- YNbC2 [Pnma]: DFT (r2SCAN) hull distance 46 meV/atom, cohesive energy Ec 6.98 eV per atom, DOS at EF 0.26 per eV per atom, Sommerfeld parameter γ from the bare DOS at EF 2.48 mJ/(mol K²), ρ_calc 6.12 g cm⁻³
- CuNb2O6, (100) film, about 11 Å thick (on the ordered crystal's own axes), with Se for the outermost O: PBEsol+DMFT electronic specific heat coefficient 5.202 mJ/(mol K²)
- ZrTi3Fe4 [P4/mmm]: DFT (r2SCAN) hull distance 76 meV/atom, cohesive energy Ec 4.93 eV per atom, DOS at EF 0.64 per eV per atom, Sommerfeld parameter γ from the bare DOS at EF 12.08 mJ/(mol K²), ρ_calc 6.61 g cm⁻³
- HfTa2NbC4 [P4/mmm]: PBEsol+DMFT electronic specific heat coefficient 6.056 mJ/(mol K²)
- Ag2Au5Zn4 [P-1]: DFT (r2SCAN) hull distance 85 meV/atom, cohesive energy Ec 2.72 eV per atom, DOS at EF 0.26 per eV per atom, Sommerfeld parameter γ from the bare DOS at EF 6.7 mJ/(mol K²), ρ_calc 12.74 g cm⁻³, formation energy per atom including spin-orbit coupling -0.107 eV per atom
- Ta6CoRu5 [C2/m]: DFT (r2SCAN) hull distance 34 meV/atom, cohesive energy Ec 7.35 eV per atom, DOS at EF 0.54 per eV per atom, Sommerfeld parameter γ from the bare DOS at EF 15.2 mJ/(mol K²), ρ_calc 14.67 g cm⁻³, formation energy per atom including spin-orbit coupling -0.365 eV per atom
- ZrAu2 [I4/mmm]: PET-OMAD-S (machine-learned potential) lowest optical phonon frequency at Γ (imaginary shown as negative) 109.2 cm⁻¹, average linear thermal expansion coefficient at 300 K 11.88 ppm/K, in-plane (⊥ c) coefficient of linear thermal expansion at 300 K 14.29 ppm/K, αc at 300 K 7.074 ppm/K, overall Grueneisen parameter (T = 300 K) 2.444, Cp(300 K) 74.67 J/(mol K)
- Ba3Cu3Zn8 [Immm]: DFT (r2SCAN) hull distance 72 meV/atom, cohesive energy Ec 2.25 eV per atom, DOS at EF 0.51 per eV per atom, Sommerfeld parameter γ from the bare DOS at EF 16.8 mJ/(mol K²), ρ_calc 6.10 g cm⁻³
- (In2O3)0.653(MgO)0.347 glass: r2SCAN+rVV10 (remark: a learned potential made the glass) vibrational entropy (300 K) 2.57 k_B per atom, zero-point vibrational energy (ZPVE) 61.6 meV/atom
- WMoC [P21/c]: DFT (r2SCAN) hull distance 44 meV/atom, cohesive energy Ec 7.15 eV per atom, DOS at EF 0.50 per eV per atom, Sommerfeld parameter γ from the bare DOS at EF 3.51 mJ/(mol K²), ρ_calc 13 g cm⁻³, formation energy per atom including spin-orbit coupling -0.068 eV per atom
- BaMg3Zn [P21/m]: DFT (r2SCAN) hull distance 62 meV/atom, cohesive energy Ec 1.79 eV per atom, DOS at EF 0.60 per eV per atom, Sommerfeld parameter γ from the bare DOS at EF 7.00 mJ/(mol K²), ρ_calc 3.24 g cm⁻³
- La4SbTe3 [I4/mmm]: r2SCAN+rVV10 hull distance 2 meV/atom, cohesive energy Ec 5.19 eV per atom, DOS at EF 0.55 per eV per atom, Sommerfeld parameter γ from the bare DOS at EF 10.40 mJ/(mol K²), ρ_calc 6.47 g cm⁻³, formation energy per atom including spin-orbit coupling -1.782 eV per atom
- Ca6Sb2PS [P21/c]: r2SCAN+rVV10 hull distance 110 meV/atom, cohesive energy Ec 3.94 eV per atom, DOS at EF 0.21 per eV per atom, Sommerfeld parameter γ from the bare DOS at EF 5.1 mJ/(mol K²), ρ_calc 3.08 g cm⁻³, formation energy per atom including spin-orbit coupling -1.390 eV per atom
- NiCuGe [P4/nmm]: DFT (r2SCAN) hull distance 92 meV/atom, cohesive energy Ec 4.23 eV per atom, DOS at EF 0.58 per eV per atom, Sommerfeld parameter γ from the bare DOS at EF 4.08 mJ/(mol K²), ρ_calc 8.34 g cm⁻³
- NpCoGe2 [Cmcm]: DFT (r2SCAN) hull distance 0.0 meV/atom, cohesive energy Ec 4.71 eV per atom, DOS at EF 0.57 per eV per atom, Sommerfeld parameter γ from the bare DOS at EF 5.36 mJ/(mol K²), ρ_calc 10.29 g cm⁻³, formation energy per atom including spin-orbit coupling -0.469 eV per atom
- La3YNi2 [C2/m]: DFT (r2SCAN) hull distance 25 meV/atom, cohesive energy Ec 4.41 eV per atom, DOS at EF 0.89 per eV per atom, Sommerfeld parameter γ from the bare DOS at EF 12.54 mJ/(mol K²), ρ_calc 6.19 g cm⁻³